{"compound": "orthorhombic BeNaS3Y", "space_group": "Cmcm, no. 63", "method": "HSE06", "conventional cell volume (24 atoms) [Å³]": 509.3}
{"compound": "monoclinic Mo2O8Pt", "space_group": "C2/c, no. 15", "method": "HSE06", "cell volume [Å³]": 530.2, "number of formula units Z": 4}
{"compound": "CsCl-type AlCo", "method": "HISS", "volume of the unit cell (Z = 1) [Å³]": 21.75, "volume per atom [Å³]": 10.88}
{"compound": "cubic CaIn", "space_group": "Pm-3m, no. 221", "method": "PBEsol", "unit-cell volume [Å³]": 54.73, "number of atoms in the cell": 2}
{"compound": "tetragonal MnSe4SiTl2", "space_group": "I-42m, no. 121", "method": "r²SCAN+rVV10", "unit-cell volume [Å³]": 415.0, "number of atoms in the cell": 16}
{"compound": "trigonal Bi5Ga4In2P", "space_group": "P3m1, no. 156", "method": "HISS", "conventional cell volume (Z = 1) [Å³]": 374.1}
{"compound": "orthorhombic CoCs2FeSe4", "space_group": "Fddd, no. 70", "method": "r²SCAN+rVV10", "volume of the unit cell (64 atoms) [Å³]": 2010, "volume per atom [Å³]": 31.40}
{"compound": "α-Sb2Te3", "method": "r²SCAN+D3(BJ)", "conventional cell volume (hexagonal axes, 15 atoms) [Å³]": 491.1}
{"compound": "bcc Pb", "method": "PBEsol", "cell volume V [Å³]": 61.10, "number of atoms in the cell": 2}
{"compound": "InGaAlN3", "space_group": "P3m1", "method": "PBEsol", "conventional cell volume [Å³]": 74.32, "number of formula units Z": 1, "volume per atom [Å³]": 12.39}
{"compound": "orthorhombic AlHgS2", "space_group": "Pbam, no. 55", "method": "r²SCAN+rVV10", "cell volume [Å³]": 370.7, "number of atoms in the cell": 16}
{"compound": "tetragonal O8PbSrW2", "space_group": "I-4, no. 82", "method": "PET-MAD-S 1.6 (machine-learned potential)", "cell volume (24 atoms) [Å³]": 355.6}
{"compound": "rock-salt HfN", "method": "r2SCAN", "volume of the unit cell (Z = 4) [Å³]": 91.84}
{"compound": "hexagonal CRuTaW", "space_group": "P-6m2, no. 187", "method": "PET-MAD-S 1.6 (machine-learned potential)", "conventional cell volume (Z = 2) [Å³]": 105.8, "volume per atom [Å³]": 13.23}
{"compound": "Al4AsSb3", "space_group": "P-43m", "method": "PBE", "unit-cell volume [Å³]": 228.9, "number of formula units Z": 1, "volume per atom [Å³]": 28.61}
{"compound": "CsNa3O2", "space_group": "P-3m1", "method": "r²SCAN+rVV10", "unit cell volume (12 atoms) [Å³]": 217.1}